First-principles data

- garnet-type Al2Co3Si3O12: r2SCAN+D3 (remark: D3 may have made this false) formation energy -2.5 eV/atom
- rhombohedral Ir3La (R-3m, #166): PBEsol formation energy -0.5 eV/atom
- Ti6RhZn5 (Immm): r2SCAN formation energy -0.3 eV/atom
- orthorhombic Co3LaB (Imma, #74): r2SCAN formation energy -0.1 eV/atom